With r2SCAN with HSE06 band edges, we obtain for WIr on α-Ga2O3(0001) (remark: this method failed its lab check) an n-type SBH of 0.68 eV and a p-type SBH of 3.95 eV.
Calculations on substitutional Ge on the Si site at the CoSi2(001)/Si(001) interface, sevenfold structure (impurity sheet density 1.69×10¹⁴ cm⁻²) with r2SCAN meta-GGA (remark: an idealized interface; this method failed its lab check) yield an electron Schottky barrier height of 0.48 eV and a p-type Schottky barrier height of 0.29 eV.